Computed values

Al4Ga3W2 (C2/m, #12); DFT (r2SCAN); optical reflectivity R at 450 nm 51 %; optical reflectivity R at 550 nm 49 %; optical reflectivity R at 633 nm 48 %; optical reflectivity R at 650 nm 48 %
HfMo2N4Ti (C2/m, #12), neutral missing hafnium atom, vs. pure elements, 32 atoms/cell; DFT (PBEsol) (remark: doubtful: it relaxed to a cell whose proportions differ from the given one's by over 8%); E_form 3.3 eV
Al3InN3Sb (Pm, #6), using the InAl3N3As cell parameters; hybrid DFT (HSE06); min. optical phonon freq. at Γ (imag. as negative) 31.78 cm^-1
GaLaPt (Pnma, #62); DFT (r2SCAN); root-mean-square displacement of La along one axis at 0 K 0.038 Å; root-mean-square displacement of Pt along one axis at 0 K 0.035 Å; root-mean-square displacement of Ga along one axis at 0 K 0.045 Å
Al4CuGe2La (R-3m, #166); DFT (PBEsol); electronic DOS in a window of about ±0.2 eV centered on the Fermi energy 0.199 states/eV per atom
AsCeMnO (P4/nmm, #129); DFT (r2SCAN); unsigned quadrupole coupling constant (QCC) of As 21.8 MHz; highest-frequency As NQR line 10.9 MHz; main component V_zz of the EFG tensor at O -0.59 ×10²¹ V/m²; EFG asymmetry parameter η at the O site 0.59; unsigned quadrupole coupling constant (QCC) of O 0.363 MHz; highest-frequency O NQR line 0.103 MHz
hexagonal Cr2AlC(0001)/rhombohedral InSe(0001) interface; r2SCAN+rVV10; minimum interfacial distance 2.30 Å; interface dipole -0.50 eV
GaLa2Pd6Si (Pmmn, #59); DFT (r2SCAN); unscreened free-carrier plasma energy ħω_p 3.16 eV; minimum unscreened plasma energy over polarizations 2.85 eV; first (lowest) plasmon energy 10.27 eV; Q_LSP (−ε′/ε″) at 633 nm 0.25; solar absorptivity of the opaque material 42 %; daylight transmission at 10 nm thickness 30 %
Ge9Sn (I-4m2, #119); DFT (r2SCAN); length of lattice vector a 4.078 Å; length of lattice vector c 28.84 Å; mass per unit volume 5.347 g/cc; mean nearest-neighbour distance 2.485 Å
Ag6Al6Y (Immm, #71); DFT (r2SCAN); Ag–Al nearest-neighbor distance 2.65 Å; d_NN(Al–Al) 2.68 Å; d_NN(Ag–Ag) 2.73 Å; Y–Al nearest-neighbor distance 3.17 Å
Sr2NiAl2Ga (P-6m2); DFT (LDA); volume per atom 23 A^3/atom
AgF4Y (I41/amd, #141); DFT (r2SCAN); effective mass of electrons 0.57 m_e
NaPZn (P4/nmm, #129), native zinc interstitial; r2SCAN with HSE06 band edges (remark: further charges may be stable); unpaired-electron count n_unp at a net charge of +2 0.00; unpaired-electron count n_unp at a net charge of +1 1; unpaired-electron count n_unp at a net charge of 0 0.00; unpaired-electron count n_unp at a net charge of -2 0.00
LaPd8In2 (P-1), (010) surface, 18.5 Å film; N12 (remark: doubtful: it includes the strain energy of another functional's geometry); γ_surf 1.3 J m⁻²
K2O12P4Sr (I-4, #82), strontium-on-potassium antisite, in the growth environment that most promotes this defect; r2SCAN with HSE06 band edges; formation energy with the Fermi level at midgap 0.53 eV
F2Fe2O (C2/c, #15); hybrid DFT (HSE06); computed band gap 2.7 eV